Simulation summary

compound & symmetry & system & theory & remark & surface ionization energy [eV] \\
\hline
Sr$_3$(BO$_3$)$_2$(01$\bar{1}$2) surface & R$\bar{3}$c, #167 & O termination above Sr, from the bulk band edges & DFT-r2SCAN & - & 5.25 \\
Sr$_3$Fe$_2$WO$_9$(001) surface & C2/m, #12 & half a layer of Fe$_2$O$_2$ termination above O, from the bulk band edges & r2SCAN+U & - & 5.12 \\
BaPt(PO$_4$)$_2$(11$\bar{2}$) surface & C2/m, #12 & O termination above O and O, from the bulk band edges & DFT-r2SCAN & - & 7.01 \\
inverse spinel MgGa$_2$O$_4$(110) surface & P4$_1$22, #91 & - & DFT-r2SCAN & - & 6.60 \\
Li$_2$PbO$_3$(010) surface & C2/c, #15 & 9.3 Å film & DFT-HSE06 & - & 6.47 \\
PdSO$_4$(11$\bar{1}$) surface & C2/c, #15 & O termination above SO, from the bulk band edges & DFT-HSE06 & - & 8.43 \\
Cs$_3$Bi$_2$I$_6$Br$_3$(0001) surface & P$\bar{3}$m1, #164 & - & r2SCAN+rVV10 & - & 6.21 \\
Sr2SeS & P4/mmm & (001) surface, ending in SrSe over SrS, from the bulk band edges & r2SCAN+rVV10 & - & 5.12 \\
MoReS$_4$ & Pm, #6 & two-dimensional crystal, 2 layers & HSEsol & doubtful & 5.21 \\
PbCdUO$_6$(001) surface & Pmma, #51 & - & DFT-r2SCAN & - & 7.05 \\
DyP$_5$(10$\bar{2}$) surface & P2$_1$/m, #11 & half a layer of P termination above DyP$_2$, from the bulk band edges & DFT-HSE06 & 4f levels left out & 6.00 \\
C$_8$H$_8$CoN$_4$O$_2$S$_2$(010) surface & P2$_1$/c, #14 & H termination above H and C, from the bulk band edges & r2SCAN+rVV10 & - & 4.96 \\
orthorhombic AgInS$_2$(110) surface & - & AgS termination above AgS and InS, from the bulk band edges & DFT-r2SCAN & - & 6.36 \\
SrTeO$_4$(001) surface & C2/c, #15 & 6.2 Å film & DFT-PBEsol & - & 6.09 \\
Ti$_3$Sn$_2$O$_{10}$(110) surface & Cmm2, #35 & 5 O termination above Ti$_4$Sn, from the bulk band edges & DFT-r2SCAN & - & 7.80 \\
Ag2SnS2Se & Cmc21 & (100) surface, 6.1 Å film & DFT (LDA) & - & 5.94 \\